DFT results

r2SCAN gives PmDyO2Se (P21/m) a conduction-band effective mass at 7° from [10−1] of 0.54 m_e, an electron effective mass along b of 0.75 m_e and a conduction-band effective mass at 17° from [101] of 0.98 m_e.
r2SCAN + SOC gives TiMnGa2 (P4/mmm) an anisotropy constant K of 0.45 MJ/m³, a magneto-crystalline anisotropy energy E_MCA of 0.17 meV per magnetic atom, a μ₀H_a of 1.9 T, a hardness parameter κ of 1.26, an upper bound on (BH)_max of 70 kJ/m³ and a spin-only magnetisation of 0.59 T.
r2SCAN predicts that Zn2SnGeN4 (I-4) has a maximum phonon frequency of 756 1/cm, an ωLO,max at Γ of 756 1/cm, a mean phonon frequency of 386 1/cm, a ΘD from the first moment of the phonon DOS of 740 K, a largest phonon DOS gap of 118 1/cm and a ZPVE of 71.7 meV/atom.
r2SCAN gives SrRh4B (P6/mmm) a mean ε2 over 800–2500 nm (interband only, no Drude term) of 46.
r2SCAN+rVV10 predicts that Zr30Ti3.3O66.7 glass (remark: a learned potential made the glass) has a Cahill–Pohl κ_min at 300 K of 1.1 W/m-K, a Cahill-Pohl lower limit to the thermal conductivity at high T of 1.3 W/m-K, a longitudinal sound velocity of 6.11 km/s and a shear wave speed of 3.21 km/s.
r2SCAN+rVV10 gives NaRuH2Cl8 (C2/m) a mean local plus induced spin moment per Ru atom of 3 Bohr magnetons.
r2SCAN + SOC gives p-type conduction in LaAlWO6 (P312) a Seebeck coefficient (1e+18 cm⁻³ doping, 900 K) of 875 μV K⁻¹, a Seebeck coefficient (1e+19 cm⁻³ doping, 900 K) of 677 μV K⁻¹, a Seebeck coefficient (1e+20 cm⁻³ doping, 900 K) of 479 μV K⁻¹ and a Seebeck coefficient (1e+21 cm⁻³ doping, 900 K) of 284 μV K⁻¹.
r2SCAN gives HfTi3N2 (P-3m1) an imaginary part of the dielectric constant due to interband transitions at 0.5 eV of 33, an imaginary part of the dielectric constant due to interband transitions at 0.75 eV of 23, an imaginary part of the dielectric constant due to interband transitions at 1 eV of 24, an imaginary part of the dielectric constant due to interband transitions at 1.25 eV of 20, an imaginary part of the dielectric constant due to interband transitions at 1.5 eV of 20 and an imaginary part of the dielectric constant due to interband transitions at 2 eV of 18.